First-principles data

When K6Zn3O (C2/m) (on the lattice of K6Hg3O) is calculated with r²SCAN, the lowest zone-center optical phonon frequency (negative if imaginary) is 11.53 1/cm.